Simulation summary

crystal  symmetry  method  unit cell volume (8 atoms) [Å³]  volume per atom [Å³]
tetragonal V5NiSi2  P-4m2  r2SCAN  99.29  12.41